DFT results

TaNi<sub>2</sub>P (#62)
functional: r2SCAN meta-GGA
conventional cell volume (16 atoms): 196.2 Å³

Hf<sub>3</sub>Nb<sub>3</sub>Si<sub>2</sub> (#155)
functional: MACE-MPA-0 (machine-learned potential)
conventional cell volume (hexagonal axes, 24 atoms): 419.6 Å³

HgB<sub>2</sub>C<sub>8</sub>N<sub>8</sub> (#164)
functional: r2SCAN+rVV10
conventional cell volume: 309.9 Å³
number of atoms in the cell: 19

Cu<sub>2</sub>GeSeS<sub>2</sub> (#9)
functional: DFT (PBEsol)
conventional cell volume (24 atoms): 454.4 Å³

SrGa<sub>2</sub>GeSiO<sub>8</sub> (#14)
functional: r2SCAN meta-GGA
conventional cell volume: 740.5 Å³
number of formula units Z: 4

SiSe<sub>2</sub> (#92)
functional: OFR2
conventional cell volume: 251.5 Å³
number of atoms in the cell: 12

Al<sub>6</sub>AgAu (#123)
functional: MACE-MPA-0 (machine-learned potential)
conventional cell volume: 131.6 Å³
number of formula units Z: 1

InGaAl2Sb3As (Cm)
functional: DFT-LDA
conventional cell volume (16 atoms): 450.0 Å³
volume per atom: 28.13 Å³

SrCa3Au2P2 (Cm)
functional: PET-OMat-S (machine-learned potential)
conventional cell volume (16 atoms): 457.7 Å³

Ca<sub>2</sub>Zr<sub>3</sub>O<sub>8</sub> (#12)
functional: r2SCAN meta-GGA
conventional cell volume: 373.7 Å³
number of atoms in the cell: 26

Cs4BiSbCl12 (P-3m1)
functional: DFT (PBE)
conventional cell volume (18 atoms): 686.0 Å³

K<sub>3</sub>PmTm<sub>2</sub>O<sub>6</sub> (#12)
functional: r2SCAN meta-GGA
conventional cell volume (24 atoms): 384.2 Å³
volume per atom: 16.01 Å³

CoNiO<sub>4</sub> (#166)
functional: PBE+D3(BJ)
conventional cell volume (hexagonal axes): 182.7 Å³
number of atoms in the cell: 18

V<sub>2</sub>InC (#194)
functional: DFT (PBEsol)
conventional cell volume (8 atoms): 103.9 Å³
volume per atom: 12.98 Å³

NaSr<sub>2</sub>LaTe<sub>4</sub> (#129)
functional: r2SCAN meta-GGA
conventional cell volume (Z = 2): 579.7 Å³

CaMg<sub>4</sub>PdAl (#63)
functional: r2SCAN meta-GGA
conventional cell volume (28 atoms): 601.2 Å³
volume per atom: 21.47 Å³

GdNi<sub>2</sub>Al<sub>5</sub> (#12)
functional: SevenNet-l3i5 (machine-learned potential)
conventional cell volume: 264.0 Å³
number of formula units Z: 2
volume per atom: 16.50 Å³

PdAg2 (I4/mmm)
functional: EAM (force field)
conventional cell volume (Z = 2): 97.05 Å³

Be6B2Se9 (P31m)
functional: r2SCAN meta-GGA
conventional cell volume: 294.6 Å³
number of atoms in the cell: 17

K<sub>2</sub>Te<sub>5</sub> (#12)
functional: MACE-MPA-0 (machine-learned potential)
conventional cell volume (Z = 2): 546.8 Å³

BaPdCuSi (#160)
functional: DFT (PBEsol)
conventional cell volume (hexagonal axes): 258.0 Å³
number of atoms in the cell: 12

Sn<sub>2</sub>OFBr (#67)
functional: HSE06 hybrid DFT
conventional cell volume: 413.0 Å³
number of atoms in the cell: 20

Hf<sub>2</sub>ZrSn<sub>3</sub>N<sub>8</sub> (#12)
functional: PET-OMat-S (machine-learned potential)
conventional cell volume: 380.7 Å³
number of atoms in the cell: 28

Mn(NO<sub>3</sub>)<sub>2</sub> (#205)
functional: r2SCAN+rVV10
conventional cell volume (36 atoms): 434.9 Å³
volume per atom: 12.08 Å³

MgCaZn3O5 (Imm2)
functional: rVV10
conventional cell volume (Z = 2): 267.2 Å³

Ir<sub>3</sub>Ge<sub>7</sub> (#229)
functional: DFT (PBEsol)
conventional cell volume (Z = 4): 653.2 Å³

CuInGe2O6 (R3)
functional: r2SCAN+rVV10
conventional cell volume (hexagonal axes, 30 atoms): 299.6 Å³

Y<sub>3</sub>RhIr<sub>2</sub>InSn<sub>2</sub> (#38)
functional: r2SCAN meta-GGA
conventional cell volume: 378.7 Å³
number of atoms in the cell: 18

WReO<sub>6</sub> (#123)
functional: PET-MAD-S 1.6 (machine-learned potential)
conventional cell volume: 107.3 Å³
number of atoms in the cell: 8

C<sub>9</sub>H<sub>3</sub>Br<sub>2</sub>NO<sub>2</sub>S (#15)
functional: r2SCAN+D4
conventional cell volume (144 atoms): 1966 Å³

MgCdTe<sub>2</sub> (#122)
functional: DFT-LDA
conventional cell volume: 518.6 Å³
number of formula units Z: 4

pyrochlore Y<sub>2</sub>Ti<sub>2</sub>O<sub>7</sub>
functional: HSE06 hybrid DFT
conventional cell volume: 1019 Å³
number of formula units Z: 8
volume per atom: 11.58 Å³